Calculated properties

compound & symmetry & functional & result \\
\hline
monoclinic Ac2CFe2Ge2 & C2/m, no. 12 & DFT-r2SCAN & centre of gravity of the occupied Ge 4s states with respect to the Fermi energy -8.66 eV; electron occupation of the 4p subshell per germanium atom 3.0; centre of gravity of the occupied Ge 4p states with respect to the Fermi energy -2.53 eV; electron occupation of the 2p subshell per carbon atom 3.2; centre of gravity of the occupied C 2p states with respect to the Fermi energy -3.32 eV \\
hexagonal Al3BC3 & P63cm, no. 185 & DFT-r2SCAN & Psp 3.9 μC cm⁻²; upper bound on the polarization switching barrier 0.8 meV atom⁻¹; polar double-well depth (upper bound) 0.8 meV atom⁻¹; upper bound on the theoretical polarization switching field 4.4 MV/cm; energy of the nonpolar reference structure relative to the polar phase 0.8 meV atom⁻¹ \\
hexagonal B4NbV & P6/mmm, no. 191 & DFT-r2SCAN & ω_log (r2SCAN) 37.9 meV; defect-free London length λL with the r2SCAN functional 37 nm; intrinsic coherence length ξ0 from r²SCAN 208 nm; spread of SC gap Δ(k) over the FS, r2SCAN 64 %; λep⟨(ħω)²⟩ with the r²SCAN functional 1199 meV² \\
NbZrTi2N4 & Pmm2 & DFT (LDA) & average DOS within approximately ±0.2 eV of the Fermi level 0.462 states/eV per atom \\
orthorhombic Ru2Si3 & Pbcn, no. 60 & DFT-r2SCAN & heat of formation -0.62 eV per atom \\
monoclinic Cd2OS & Cm, no. 8 & HSE06+SOC & electrical conductivity per relaxation time σ/τ of the undoped material in its most conductive direction at 900 K 0.0067 ×10¹⁸ per Ω m s; undoped σ/τ along the second-best conducting axis at 900 K 0.0051 ×10¹⁸ per Ω m s; undoped σ/τ along the least conducting axis at 900 K 0.0048 ×10¹⁸ per Ω m s \\
monoclinic LiMn3O8Zn2 & C2/c, no. 15 & PBE+U & heat of formation -1.96 eV per atom \\
orthorhombic GaLi3O4Rb2 & Ibam, no. 72 & DFT-HSE06 & theoretical E_gap 5.32 eV \\
tetragonal In5NP4 & I-4, no. 82 & DFT-r2SCAN & V/N 23.3 A^3/atom \\
CoAs & P63/mmc & DFT-r2SCAN & minimum Co–As interatomic distance 2.39 angstrom \\
orthorhombic AgCsCu2I4 & I222, no. 23 & r2SCAN+rVV10 & modulus of the iodine nuclear quadrupole coupling e²Qq/h 391 MHz; highest-frequency I NQR line 104 MHz \\
triclinic HfN2O7 & P-1, no. 2 & r2SCAN+rVV10 & V/N 13.1 A^3/atom \\